DFT results

r²SCAN predicts that CuYSe₂ [#12] has a static dielectric constant of 14.3.
r2SCAN and r2SCAN+rVV10 predicts that Sn₂CdBeAs₄ [#121] has a static dielectric constant of 15.9.
PBEsol predicts that BaSr3Cl8 [Pm-3m] has a static dielectric constant of 7.9.
r2SCAN, with HSE06's ε∞ predicts that V₄SrO₉ [#85] has a static dielectric constant of 7.1.
r²SCAN predicts that PdSmKO₃ [#12] has a static dielectric constant of 13.1.
r2SCAN and HSE06 gives EuSeO₃Cl [#62] a static dielectric constant of 8.9.
r²SCAN predicts that LiF [#225] has a static dielectric constant of 8.5. As measured, LiF (Fm-3m) has a static permittivity of 9.27 (293 K, at 1 MHz).
r2SCAN and r2SCAN+rVV10 gives K2Hg3Ge2S8 [C2] a static dielectric constant of 9.7.
r²SCAN gives ScYRb₂Se₄ [#10] (under uniaxial strain of +2.4% in the [001] direction, other dimensions fixed) a static dielectric constant of 13.5.
r²SCAN gives SiO₂ [#40] a static dielectric constant of 3.8. In experiments on SiO2 (amorphous, fused quartz), the static permittivity is 3.9 (at 1 MHz).
r2SCAN and r2SCAN+rVV10 predicts that BeCdTe₂ [#26] has a static dielectric constant of 9.6.
r²SCAN gives GaSc₃O₆ [#148] a static dielectric constant of 13.9.
r²SCAN predicts that Ba2TlIO6 [R-3] has a static dielectric constant of 18.4.
r²SCAN predicts that CdGeO₃ [#148] (in the unit cell of ZnGeO₃) has a static dielectric constant of 9.3.
r2SCAN and r2SCAN+rVV10 predicts that LaGaSe2 [Cm] has a static dielectric constant of 22.0.
PBEsol predicts that Sn₂HfGeO₈ [#44] has a static dielectric constant of 16.9.
PBEsol predicts that Al₃YO₆ [#148] has a static dielectric constant of 12.9.
r2SCANh gives Bi2Ti3O9 [Cc] a static dielectric constant of 85.8.
PBEsol gives Hf₂GeN₄ [#122] (uniaxial strain ε = -1.2% along [001]) a static dielectric constant of 31.0.
PBEsol gives Ca3Al2Te6 [R3] (-1% biaxial strain in the (0001) plane) (remark: doubtful) a static dielectric constant of 12.6.
HSE06 predicts that w-AlN has a static dielectric constant of 8.2. As measured, it has a static permittivity of 8.5 (hexagonal).
r²SCAN predicts that TaAlBa₂O₆ [#225] has a static dielectric constant of 24.3.
r²SCAN predicts that MgPtB₂O₆ [#148] has a static dielectric constant of 7.6.
r²SCAN predicts that Zn₂PbMgSe₂S₂ [#8] has a static dielectric constant of 15.9.